1. ScCr2F7 (C2/m): r²SCAN+U conventional cell volume (40 atoms) 585.6 Å³
2. In2GaPAs2 (Imm2): MS2 cell volume 306.0 Å³, number of formula units Z 2, volume per atom 25.50 Å³
3. Ta4Ir5As5 (I-4): DFT (PBEsol) unit-cell volume (Z = 2) 525.5 Å³
4. ordered InTe0.5Se0.5 (Pmn21): rev-vdW-DF2 unit cell volume (16 atoms) 529.1 Å³